- Ag₂LaCu [F-43m]: LAK density of states within about 0.2 eV of the Fermi level 0.640 states/eV per atom, mean Fermi velocity 4.410 10⁵ m/s
- HfTe₄ [P4/mcc], (110) face, 18.4 Å film: DFT (PBEsol) density of states within about 0.2 eV of the Fermi level 0.252 states/eV per atom
- B2 PdIn, -3% biaxial strain in the (111) plane: HSE06 hybrid DFT density of states within about 0.2 eV of the Fermi level 0.247 states/eV per atom, mean Fermi velocity 14.21 10⁵ m/s, energy relative to the unstrained cell 17.11 meV/atom, mean in-plane stress, positive in tension -6.307 GPa
- aluminum diboride (AlB₂) [P6/mmm], +0.5% uniaxial strain along [0001]: DFT-LDA density of states within about 0.2 eV of the Fermi level 0.123 states/eV per atom, energy relative to the unstrained cell 0.319 meV/atom, uniaxial stress, positive in tension 2.423 GPa
- Zn4SnS3Se2 [Imm2]: DFT (PBEsol) density of states within about 0.2 eV of the Fermi level 0.132 states/eV per atom
- Hf3ZrAl2 [P-3m1]: PBEsol+SOC density of states within about 0.2 eV of the Fermi level 0.917 states/eV per atom
- TiMoNiAl [F-43m]: r2SCAN meta-GGA density of states within about 0.2 eV of the Fermi level 1.197 states/eV per atom, mean Fermi velocity 2.261 10⁵ m/s, Drude plasma energy (mean over directions) 4.175 eV, resistivity times mean free path, ρλ (mean over directions) 7.601 10⁻¹⁶ Ω m²
- Ni2Cu2Al [I4/mmm], +2% biaxial strain in the (001) plane, other dimensions held: DFT-LDA density of states within about 0.2 eV of the Fermi level 0.450 states/eV per atom
- TaFe₄Cd [F-43m]: SOGGA11 density of states within about 0.2 eV of the Fermi level 0.801 states/eV per atom, spin polarisation near the Fermi level 9.14 %, largest spin moment on one atom 1.682 μB
- ordered Ba₀.₅Ca₀.₅Au₂Si₂ [Cmmm]: rMS-RPBEl density of states within about 0.2 eV of the Fermi level 0.348 states/eV per atom
- Zr₄C₂SbS [P-6m2]: r²SCAN+SOC density of states within about 0.2 eV of the Fermi level 0.352 states/eV per atom
- CuAlSn₂O₆ [R3], at 16 GPa: OFR2 density of states within about 0.2 eV of the Fermi level 0.633 states/eV per atom